formula & symmetry & method & result \\
\hline
SrCoNpO5 & C2/c & r2SCAN+U & size of the Co NMR quadrupolar coupling C$_Q$ 31.8 MHz; highest ν$_{NQR}$(Co) 6.80 MHz \\
tetragonal CaRhPdGa$_2$ & I$\bar{4}$m2 & r2SCAN & size of the Ga NMR quadrupolar coupling C$_Q$ 7.92 MHz; highest ν$_{NQR}$(Ga) 4.56 MHz \\
tetragonal La$_2$InAl$_2$ & P4/mbm & r2SCAN & size of the In NMR quadrupolar coupling C$_Q$ 64.5 MHz; highest ν$_{NQR}$(In) 10.8 MHz; principal component of the electric field gradient at the aluminum site -2.51 ×10²¹ V/m²; η of the EFG at Al 0.97; size of the Al NMR quadrupolar coupling C$_Q$ 8.90 MHz; highest ν$_{NQR}$(Al) 2.37 MHz \\
tetragonal Ti$_2$NbPt$_9$ & P4/mmm & r2SCAN & size of the Nb NMR quadrupolar coupling C$_Q$ 11.0 MHz; highest ν$_{NQR}$(Nb) 1.83 MHz \\
monoclinic C$_{15}$H$_8$ClN$_2$O$_3$Re & C2/m & r2SCAN+rVV10 & size of the Re NMR quadrupolar coupling C$_Q$ 515 MHz; highest ν$_{NQR}$(Re) 154 MHz; principal component of the electric field gradient at the chlorine site 13.2 ×10²¹ V/m²; η of the EFG at Cl 0.07; size of the Cl NMR quadrupolar coupling C$_Q$ 26.1 MHz; highest ν$_{NQR}$(Cl) 13.0 MHz \\
trigonal Cs$_3$I$_2$Cl & P$\bar{3}$m1 & r2SCAN+rVV10 & size of the Cl NMR quadrupolar coupling C$_Q$ 1.42 MHz; highest ν$_{NQR}$(Cl) 0.711 MHz \\
ZrMnAl5 & P4/mmm & r2SCAN & size of the Mn NMR quadrupolar coupling C$_Q$ 16.7 MHz; highest ν$_{NQR}$(Mn) 5.01 MHz \\
rhombohedral SrMg$_2$Zn$_2$Ge$_2$ & R$\bar{3}$m & r2SCAN & size of the Mg NMR quadrupolar coupling C$_Q$ 0.504 MHz; highest ν$_{NQR}$(Mg) 0.151 MHz; principal component of the electric field gradient at the zinc site -1.05 ×10²¹ V/m²; η of the EFG at Zn 0.00; size of the Zn NMR quadrupolar coupling C$_Q$ 3.11 MHz; highest ν$_{NQR}$(Zn) 0.932 MHz \\